According to HSE06, intermetallic NiAu2CuSn2 (Immm) has a lowest optical phonon at the zone centre (negative if imaginary) of 47.25 cm⁻¹.
At the PBEsol level, the lithium thallium zirconium fluoride LiTlZrF6 (P312) (+3% biaxial strain parallel to (0001)) shows a lowest optical phonon at the zone centre (negative if imaginary) of 46.70 cm⁻¹, a mean electronic relative permittivity of 2.360, a long-wavelength refractive index (mean over directions) of 1.536 and a birefringence (extraordinary less ordinary index) of 0.015.
At the PET-OMAD-S (machine-learned potential) level, N2 O1 Sr3 Zn1 (P4/mmm) shows a lowest optical phonon at the zone centre (negative if imaginary) of 84.72 cm⁻¹, a mean lattice thermal conductivity at 300 K of 3.933 W/(m K), a lattice thermal conductivity across the c axis at 300 K of 4.084 W/(m K), a lattice thermal conductivity along the c axis at 300 K of 3.632 W/(m K) and a mean lattice thermal conductivity at 300 K with a single isotope of each element of 3.984 W/(m K).
According to PET-MAD-S 1.6 (machine-learned potential), Al5 P2 Sb3 (Imm2) has a lowest optical phonon at the zone centre (negative if imaginary) of 60.03 cm⁻¹, a mean lattice thermal conductivity at 300 K of 27.10 W/(m K) and a mean lattice thermal conductivity at 300 K with a single isotope of each element of 27.58 W/(m K).